ZrVF6 (Fm-3m) was studied in r²SCAN+U, where its unit cell volume equals 543.7 Å³ and its number of atoms in the cell equals 32.
ZrGeSiO6 (P2) was studied in rigid-ion Morse (force field), where its unit-cell volume equals 170.7 Å³ and its number of atoms in the cell equals 9.
SrTl2O2 (R-3m) was studied in HSE06+D3, where its unit cell volume (hexagonal axes, 15 atoms) equals 312.2 Å³ and its volume per atom equals 20.81 Å³.
Within PBE, Fe4Ni (Fmmm) is found to have a unit cell volume (Z = 4) of 230.5 Å³.
BaMg2FeH8 (P-3m1) was studied in PBEsol, where its conventional cell volume equals 120.3 Å³ and its number of atoms in the cell equals 12.
SnMo3S7Te (P3m1) was studied in r²SCAN+D3(BJ), where its unit cell volume equals 237.4 Å³ and its number of atoms in the cell equals 12.
Within PET-OMAD-S (machine-learned potential), Ge3HfO8 (C2/m) is found to have a unit cell volume of 243.3 Å³, a number of formula units Z of 2 and a volume per atom of 10.14 Å³.
Ga6AlSb7 (Imm2) was studied in r²SCAN, where its unit-cell volume (Z = 2) equals 810.6 Å³ and its volume per atom equals 28.95 Å³.
Within SOGGA, AgRhS2 (R3m) is found to have a volume of the conventional unit cell (hexagonal axes, 12 atoms) of 207.7 Å³.
Within PET-OMat-S (machine-learned potential), umangite (Cu3Se2) is found to have a cell volume V of 176.6 Å³ and a number of atoms in the cell of 10.
Within PBEsol, Pb2Zn2SSe3 (R3m) is found to have a unit cell volume (hexagonal axes) of 662.4 Å³ and a number of atoms in the cell of 24.
Within r²SCAN+rVV10, K3CeTh2Se6 (C2/m) is found to have a volume of the unit cell of 723.6 Å³ and a number of formula units Z of 2.
Within PBEsol, Cu7Pb (Fm-3m) is found to have a unit-cell volume (32 atoms) of 417.6 Å³.
Within PET-MAD-S 1.6 (machine-learned potential), magnesium hexafluorostannate (P312) is found to have a cell volume (8 atoms) of 99.60 Å³ and a volume per atom of 12.45 Å³.
Co4Al5Si3 (P-43m) was studied in PBEsol, where its unit-cell volume (12 atoms) equals 165.2 Å³ and its volume per atom equals 13.77 Å³.
In5NP2As2 (R3m) was studied in PBEsol, where its cell volume V (hexagonal axes) equals 730.9 Å³ and its number of atoms in the cell equals 30.
Within r²SCAN0, KGaTe2 (I-42d) is found to have a volume of the conventional unit cell (Z = 4) of 575.5 Å³.
Within PBEsol, Hf2TaRh3Zn6 (Cmm2) is found to have a unit cell volume of 363.0 Å³, a number of formula units Z of 2 and a volume per atom of 15.12 Å³.
L10 NiPt (P4/mmm) was studied in PBE (remark: doubtful), where its cell volume (2 atoms) equals 26.78 Å³.
TaVO5 (Pm) was studied in PBE, where its cell volume V (7 atoms) equals 90.32 Å³.
CuPtO2 (Pmmm) was studied in r²SCAN+U, where its volume of the conventional unit cell (4 atoms) equals 47.80 Å³ and its volume per atom equals 11.95 Å³.
Within PBE, Cs2ZrTe3 (Cmcm) is found to have a unit cell volume of 1123 Å³, a number of atoms in the cell of 24 and a volume per atom of 46.81 Å³.
Within r²SCAN, La5Pd2Al3 (Cmcm) is found to have a unit cell volume of 1087 Å³ and a number of atoms in the cell of 40.
Within r²SCAN+D4, CPNCl2 (P2_1) is found to have a unit-cell volume (10 atoms) of 242.4 Å³.
Within HSE06, HfO2 (Pbcn) is found to have a unit-cell volume (12 atoms) of 147.4 Å³.
Within PET-OMAD-S (machine-learned potential), HfZr3Ag8 (Immm) is found to have a volume of the conventional unit cell of 436.3 Å³ and a number of atoms in the cell of 24.
Within PBE, Sb2TaOsO8 (I-4) is found to have a unit cell volume (Z = 2) of 315.1 Å³ and a volume per atom of 13.13 Å³.
Ta2Se5 (Cmmm) was studied in HSE06, where its unit cell volume equals 393.3 Å³ and its number of atoms in the cell equals 14.
Within LDA, K2CaCl4 (I4/mmm) is found to have a unit cell volume of 409.9 Å³, a number of formula units Z of 2 and a volume per atom of 29.28 Å³.
Within PET-OMat-S (machine-learned potential), HgZnSeTe (R3m) is found to have a volume of the conventional unit cell (hexagonal axes) of 361.1 Å³ and a number of atoms in the cell of 12.
CaAg4Al6 (P-6m2) was studied in r²SCAN, where its volume of the conventional unit cell (11 atoms) equals 201.7 Å³.
Ge3Si3C4 (R3m) was studied in r²SCAN+rVV10, where its unit-cell volume (hexagonal axes, 30 atoms) equals 393.8 Å³.